Calculated properties

| crystal | symmetry | functional | result |
|---|---|---|---|
| TlInPo2 | I4/mcm | r²SCAN+SOC | energy separation of the spin-split valence bands 0.00 meV; k-linear spin-splitting coefficient of the valence band 0.00 eV Å; spin-splitting energy ΔE (CB) 0.00 meV; spin-splitting parameter α of the conduction band 0.00 eV Å |
| CsVO₂(SO₄) | Pbcm | r²SCAN+SOC | energy separation of the spin-split valence bands 0.00 meV; k-linear spin-splitting coefficient of the valence band 0.00 eV Å; spin-splitting energy ΔE (CB) 0.00 meV; spin-splitting parameter α of the conduction band 0.00 eV Å |
| C₁₆H₁₄O₂ | P2₁ | r²SCAN+SOC | energy separation of the spin-split valence bands 1 meV; spin-splitting energy ΔE (CB) 0.00 meV |
| Ag2(NH3)(N5)2 | P21/c | r²SCAN+SOC | energy separation of the spin-split valence bands 0.00 meV; k-linear spin-splitting coefficient of the valence band 0.00 eV Å; spin-splitting energy ΔE (CB) 0.00 meV; spin-splitting parameter α of the conduction band 0.00 eV Å |
| C₁₄H₁₁N₅ | P-1 | r²SCAN+SOC | energy separation of the spin-split valence bands 0.00 meV; k-linear spin-splitting coefficient of the valence band 0.00 eV Å; spin-splitting energy ΔE (CB) 0.00 meV; spin-splitting parameter α of the conduction band 0.00 eV Å |
| Rb₂CdSnBr₆ | R-3 | r²SCAN+SOC | energy separation of the spin-split valence bands 0.00 meV; k-linear spin-splitting coefficient of the valence band 0.00 eV Å; spin-splitting energy ΔE (CB) 0.00 meV; spin-splitting parameter α of the conduction band 0.00 eV Å |
| Rb₂CeAs₂O₆ | P-3m1 | r²SCAN+SOC | energy separation of the spin-split valence bands 0.00 meV; k-linear spin-splitting coefficient of the valence band 0.00 eV Å; spin-splitting energy ΔE (CB) 0.00 meV; spin-splitting parameter α of the conduction band 0.00 eV Å |
| Ag₂CdF₄ | Cmmm | r²SCAN+SOC | energy separation of the spin-split valence bands 0.00 meV; k-linear spin-splitting coefficient of the valence band 0.00 eV Å; spin-splitting energy ΔE (CB) 0.00 meV; spin-splitting parameter α of the conduction band 0.00 eV Å |
| Bi₂MgTiO₆ | P2₁/c | r²SCAN+SOC | energy separation of the spin-split valence bands 0.00 meV; k-linear spin-splitting coefficient of the valence band 0.00 eV Å; spin-splitting energy ΔE (CB) 0.00 meV; spin-splitting parameter α of the conduction band 0.00 eV Å |
| (H₃O)BePO₄ | Pna2₁ | r²SCAN+SOC | energy separation of the spin-split valence bands 0.00 meV; spin-splitting energy ΔE (CB) 0.00 meV |
| LiZrPdGa | F-43m | r²SCAN+SOC | energy separation of the spin-split valence bands 29 meV; spin-splitting energy ΔE (CB) 0.00 meV; spin-splitting parameter α of the conduction band 0.06 eV Å |
| LiNiPaSe₃ | P2₁/m | r²SCAN+SOC | energy separation of the spin-split valence bands 0.00 meV; k-linear spin-splitting coefficient of the valence band 0.00 eV Å; spin-splitting energy ΔE (CB) 0.00 meV; spin-splitting parameter α of the conduction band 0.00 eV Å |
| SrScSi₄N₇ | P6₃mc | r²SCAN+SOC | energy separation of the spin-split valence bands 0.00 meV; spin-splitting energy ΔE (CB) 0.00 meV |
| C₆H₄CdNO₅P | P2₁/c | r²SCAN+SOC | energy separation of the spin-split valence bands 0.00 meV; k-linear spin-splitting coefficient of the valence band 0.00 eV Å; spin-splitting energy ΔE (CB) 0.00 meV; spin-splitting parameter α of the conduction band 0.00 eV Å |
| KNbSi₂O₇ | P4bm | r²SCAN+SOC | energy separation of the spin-split valence bands 0.00 meV; spin-splitting energy ΔE (CB) 0.00 meV |
| C₂₄H₃₄N₂O₂Si₂ | P-1 | r²SCAN+SOC | energy separation of the spin-split valence bands 0.00 meV; k-linear spin-splitting coefficient of the valence band 0.00 eV Å; spin-splitting energy ΔE (CB) 0.00 meV; spin-splitting parameter α of the conduction band 0.00 eV Å |